{"formula": "TlSe-type In0.5Ga0.5Se", "case": "+1.2% (001) biaxial strain", "xc": "DFT (r2SCAN)", "energy relative to the unstrained cell [meV/atom]": 1.313, "mean in-plane stress, positive in tension [GPa]": 0.663}